First-principles data

- orthorhombic Ho<sub>3</sub>NTe<sub>3</sub> (Pnma, orthorhombic): r²SCAN with the gap of HSE06, with independent particles film's extinction coefficient k at 193 nm 2.09, film's refractive index n at 193 nm 2.00